Computed values

[r2SCAN] SrNi₂IrGa₄ (space group R3̄m, no. 166): EFG V_zz (Sr) = -0.04 ×10²¹ V/m², EFG V_zz (Ni) = -1.34 ×10²¹ V/m², nickel electric field gradient (EFG) asymmetry parameter = 0.00
[r2SCAN] Na₄Mn₃PaSe₈ (space group R3̄m, no. 166): EFG V_zz (Mn) = -1.72 ×10²¹ V/m², manganese electric field gradient (EFG) asymmetry parameter = 0.06, magnitude of the Mn quadrupole coupling constant = 13.7 MHz, highest Mn NQR frequency = 4.12 MHz
[r2SCAN] AgZn₇Al₄ (space group P3̄m1, no. 164): EFG V_zz (Ag) = 2.31 ×10²¹ V/m², silver electric field gradient (EFG) asymmetry parameter = 0.00
[r2SCAN] BaInGa₂Sn (space group Imm2, no. 44): EFG V_zz (Ba) = 2.07 ×10²¹ V/m², barium electric field gradient (EFG) asymmetry parameter = 0.30, magnitude of the Ba quadrupole coupling constant = 11.8 MHz, highest Ba NQR frequency = 6.00 MHz, EFG V_zz (In) = 6.49 ×10²¹ V/m², indium electric field gradient (EFG) asymmetry parameter = 0.64
[r2SCAN] ordered Ba₀.₅Sr₀.₅Rh₂Sn (space group P6̄m2, no. 187): EFG V_zz (Ba) = -18.5 ×10²¹ V/m², barium electric field gradient (EFG) asymmetry parameter = 0.00, magnitude of the Ba quadrupole coupling constant = 105 MHz, highest Ba NQR frequency = 52.7 MHz, EFG V_zz (Sr) = -9.69 ×10²¹ V/m², strontium electric field gradient (EFG) asymmetry parameter = 0.00
[r2SCAN] La₃Mg₂Ag₃ (space group P6₃/mcm, no. 193): EFG V_zz (La) = 5.06 ×10²¹ V/m², lanthanum electric field gradient (EFG) asymmetry parameter = 0.80, magnitude of the La quadrupole coupling constant = 25.2 MHz, highest La NQR frequency = 5.03 MHz, EFG V_zz (Mg) = 0.09 ×10²¹ V/m², magnesium electric field gradient (EFG) asymmetry parameter = 0.00
[r2SCAN] La₁₄YMg (space group Amm2, no. 38): EFG V_zz (Y) = -4.77 ×10²¹ V/m², EFG V_zz (Mg) = 0.20 ×10²¹ V/m², magnitude of the Mg quadrupole coupling constant = 0.986 MHz, highest Mg NQR frequency = 0.296 MHz
[r2SCAN+rVV10] Ba2ZrSe4 (space group I4/mmm): EFG V_zz (Ba) = -4.48 ×10²¹ V/m², barium electric field gradient (EFG) asymmetry parameter = 0.00, magnitude of the Ba quadrupole coupling constant = 25.6 MHz, highest Ba NQR frequency = 12.8 MHz, EFG V_zz (Zr) = -0.65 ×10²¹ V/m², zirconium electric field gradient (EFG) asymmetry parameter = 0.00
[r2SCAN] monoclinic RbH2PO4 (space group P21/m): EFG V_zz (Rb) = 1.18 ×10²¹ V/m², rubidium electric field gradient (EFG) asymmetry parameter = 0.79, magnitude of the Rb quadrupole coupling constant = 3.81 MHz, highest Rb NQR frequency = 2.10 MHz, EFG V_zz (P) = -2.32 ×10²¹ V/m², phosphorus electric field gradient (EFG) asymmetry parameter = 0.94
[r2SCAN] YRu₂IrC (space group P4/mmm, no. 123): EFG V_zz (Y) = 1.06 ×10²¹ V/m², yttrium electric field gradient (EFG) asymmetry parameter = 0.00, highest Ru NQR frequency = 11.2 MHz
[r2SCAN+rVV10] CaYCuTeSe2 (space group Cmcm): EFG V_zz (Se) = 8.69 ×10²¹ V/m², selenium electric field gradient (EFG) asymmetry parameter = 0.24
[r2SCAN] Y₃Ag₄AsS₈ (space group R3̄m, no. 166): EFG V_zz (Y) = 3.46 ×10²¹ V/m², yttrium electric field gradient (EFG) asymmetry parameter = 0.08, EFG V_zz (As) = -2.52 ×10²¹ V/m², arsenic electric field gradient (EFG) asymmetry parameter = 0.00, magnitude of the As quadrupole coupling constant = 19.0 MHz, highest As NQR frequency = 9.49 MHz
[r2SCAN+rVV10] Cs3Tl3CdBr8 (space group R-3m): EFG V_zz (Cs) = 6.25 ×10²¹ V/m², cesium electric field gradient (EFG) asymmetry parameter = 0.63, magnitude of the Cs quadrupole coupling constant = 0.518 MHz, highest Cs NQR frequency = 0.106 MHz, EFG V_zz (Tl) = -6.96 ×10²¹ V/m², thallium electric field gradient (EFG) asymmetry parameter = 0.75
[r2SCAN] NiTe₂ (space group Pa3̄, no. 205): EFG V_zz (Ni) = -1.31 ×10²¹ V/m², nickel electric field gradient (EFG) asymmetry parameter = 0.52, magnitude of the Ni quadrupole coupling constant = 5.12 MHz, highest Ni NQR frequency = 2.67 MHz, EFG V_zz (Te) = 34.9 ×10²¹ V/m², tellurium electric field gradient (EFG) asymmetry parameter = 0.05
[r2SCAN] CoPt5 (space group Cmmm): EFG V_zz (Co) = -2.32 ×10²¹ V/m², cobalt electric field gradient (EFG) asymmetry parameter = 0.84, magnitude of the Co quadrupole coupling constant = 23.6 MHz, highest Co NQR frequency = 4.67 MHz
[r2SCAN] Ca₈InGa₂ (space group C2/m, no. 12): EFG V_zz (Ga) = -3.38 ×10²¹ V/m², gallium electric field gradient (EFG) asymmetry parameter = 0.75, magnitude of the Ga quadrupole coupling constant = 14.0 MHz, highest Ga NQR frequency = 7.61 MHz
[r2SCAN+rVV10] C₂₂H₂₂CoN₈O₆S₂ (space group P1̄, no. 2): EFG V_zz (Co) = 12.3 ×10²¹ V/m², cobalt electric field gradient (EFG) asymmetry parameter = 0.27, magnitude of the Co quadrupole coupling constant = 125 MHz, highest Co NQR frequency = 26.7 MHz, EFG V_zz (S) = 0.96 ×10²¹ V/m², sulfur electric field gradient (EFG) asymmetry parameter = 0.78
[r2SCAN+rVV10] UTa₂OS₆Cl₆ (space group P1̄, no. 2): EFG V_zz (O) = -1.92 ×10²¹ V/m², oxygen electric field gradient (EFG) asymmetry parameter = 0.71, magnitude of the O quadrupole coupling constant = 1.19 MHz, highest O NQR frequency = 0.329 MHz
[r2SCAN+rVV10] C₁₈H₃₀N₄O₈S₂ (space group P1̄, no. 2): EFG V_zz (S) = -20.2 ×10²¹ V/m², sulfur electric field gradient (EFG) asymmetry parameter = 0.36, magnitude of the S quadrupole coupling constant = 33.9 MHz, highest S NQR frequency = 17.3 MHz
[r2SCAN+rVV10] NaAgRuBr₆ (space group P3̄1c, no. 163): EFG V_zz (Na) = 0.23 ×10²¹ V/m², sodium electric field gradient (EFG) asymmetry parameter = 0.27, magnitude of the Na quadrupole coupling constant = 0.576 MHz, highest Na NQR frequency = 0.292 MHz, EFG V_zz (Ag) = -1.49 ×10²¹ V/m², silver electric field gradient (EFG) asymmetry parameter = 0.46
[r2SCAN+rVV10] ordered Mg₀.₅Hg₀.₅SnAs₂ (space group I4̄, no. 82): EFG V_zz (Mg) = 0.39 ×10²¹ V/m², magnesium electric field gradient (EFG) asymmetry parameter = 0.00, magnitude of the Mg quadrupole coupling constant = 1.88 MHz, highest Mg NQR frequency = 0.564 MHz, EFG V_zz (As) = -17.3 ×10²¹ V/m², arsenic electric field gradient (EFG) asymmetry parameter = 0.54
[r2SCAN+rVV10] Ba₆Au₂Al (space group Fmmm, no. 69): EFG V_zz (Al) = 0.42 ×10²¹ V/m², aluminum electric field gradient (EFG) asymmetry parameter = 0.25, magnitude of the Al quadrupole coupling constant = 1.50 MHz, highest Al NQR frequency = 0.445 MHz
[r2SCAN+rVV10] Al₂BiP (space group I4̄2d, no. 122): EFG V_zz (Al) = -1.02 ×10²¹ V/m², aluminum electric field gradient (EFG) asymmetry parameter = 0.56, magnitude of the Al quadrupole coupling constant = 3.60 MHz, highest Al NQR frequency = 1.02 MHz, EFG V_zz (Bi) = -3.47 ×10²¹ V/m², bismuth electric field gradient (EFG) asymmetry parameter = 0.00
[r2SCAN] Sc4MgAg3 (space group Pmmm): EFG V_zz (Mg) = -0.63 ×10²¹ V/m², magnesium electric field gradient (EFG) asymmetry parameter = 0.56, magnitude of the Mg quadrupole coupling constant = 3.02 MHz, highest Mg NQR frequency = 0.858 MHz
[r2SCAN] La₂OsAgC (space group P4/mmm, no. 123): EFG V_zz (La) = -28.6 ×10²¹ V/m², lanthanum electric field gradient (EFG) asymmetry parameter = 0.36, magnitude of the La quadrupole coupling constant = 142 MHz, highest La NQR frequency = 30.1 MHz
[r2SCAN] MgHf2Ag (space group P4mm): EFG V_zz (Mg) = -0.32 ×10²¹ V/m², magnesium electric field gradient (EFG) asymmetry parameter = 0.00, magnitude of the Mg quadrupole coupling constant = 1.54 MHz, highest Mg NQR frequency = 0.463 MHz, EFG V_zz (Ag) = -0.90 ×10²¹ V/m², silver electric field gradient (EFG) asymmetry parameter = 0.00
[r2SCAN] RhBiP (space group P2₁/c, no. 14): EFG V_zz (P) = -5.08 ×10²¹ V/m², phosphorus electric field gradient (EFG) asymmetry parameter = 0.40
[r2SCAN+rVV10] Ba₂RuAuN (space group P4/mmm, no. 123): EFG V_zz (Ba) = -21.8 ×10²¹ V/m², barium electric field gradient (EFG) asymmetry parameter = 0.10, magnitude of the Ba quadrupole coupling constant = 124 MHz, highest Ba NQR frequency = 62.3 MHz, EFG V_zz (Ru) = -27.2 ×10²¹ V/m², ruthenium electric field gradient (EFG) asymmetry parameter = 0.00
[r2SCAN] TaFeRu₂ (space group P4/mmm, no. 123): EFG V_zz (Ru) = -3.01 ×10²¹ V/m², ruthenium electric field gradient (EFG) asymmetry parameter = 0.00, magnitude of the Ru quadrupole coupling constant = 33.5 MHz, highest Ru NQR frequency = 10.0 MHz
[r2SCAN] CaAcReO₆ (space group P312, no. 149): EFG V_zz (Re) = 0.68 ×10²¹ V/m², rhenium electric field gradient (EFG) asymmetry parameter = 0.00, magnitude of the Re quadrupole coupling constant = 31.8 MHz, highest Re NQR frequency = 9.55 MHz, EFG V_zz (O) = 1.90 ×10²¹ V/m², oxygen electric field gradient (EFG) asymmetry parameter = 0.21
[r2SCAN] Pd₆Zn₂As (space group P4₂/mnm, no. 136): EFG V_zz (Zn) = -2.59 ×10²¹ V/m², zinc electric field gradient (EFG) asymmetry parameter = 0.80, magnitude of the Zn quadrupole coupling constant = 7.63 MHz, highest Zn NQR frequency = 2.08 MHz, EFG V_zz (As) = 3.59 ×10²¹ V/m², arsenic electric field gradient (EFG) asymmetry parameter = 0.69
[r2SCAN+rVV10] KHg₂AuBr₈ (space group P1̄, no. 2): EFG V_zz (K) = -2.52 ×10²¹ V/m², potassium electric field gradient (EFG) asymmetry parameter = 0.24, magnitude of the K quadrupole coupling constant = 3.68 MHz, highest K NQR frequency = 1.86 MHz